First-principles data

tetragonal Ta₉Fe₂₁Al₁₀ in #123 by r2SCAN (remark: the magnetic order is undecided) → net moment per formula unit 8.64 μB
Sr(OH)Cl in P63mc by r2SCAN → net moment per formula unit 0.00 μB
monoclinic Mg₂Ge₂As₃P in #5 by r2SCAN → net moment per formula unit 0.00 μB
ZrIn3 in I4/mmm by r2SCAN → net moment per formula unit 0.00 μB
Mg4In5Ga3 in P-43m by r2SCAN → net moment per formula unit 0.00 μB
monoclinic ZrMoGa₃ in #5 by PBEsol → net moment per formula unit 0.00 μB
La3Pd4Ga7 in Immm by r2SCAN → net moment per formula unit 0.00 μB
rhombohedral Cs₃Rb₆Tl₃Re₁₂Te₂₉Se in #146 by r2SCAN+rVV10 → net moment per formula unit 0.00 μB
rhombohedral Sr₃CdIrO₆ in #167 by PBEsol → net moment per formula unit 0.99 μB
tetragonal U₂RuC₂ in #139 by PBEsol → net moment per formula unit 0.23 μB
monoclinic Ho₂Re₂C₃ in #12 by PBEsol (remark: 4f moments left out) → net moment per formula unit 0.00 μB
monoclinic CoInO₃ in #11 by r2SCAN+U → net moment per formula unit 0.00 μB
Bi2FeAlO6 in R3 by LAK (remark: other calculations of this phase find no net moment) → net moment per formula unit 5.0 μB
cubic Ti₆Fe₁₆Sn₇ in #225 by PBE (remark: another spin order may be lower) → net moment per formula unit 25.17 μB
cubic Co₃NiMn₄ in #229 by HSE06 → net moment per formula unit 20.23 μB
ScHf2O6 in P-62m by PBEsol → net moment per formula unit 0.00 μB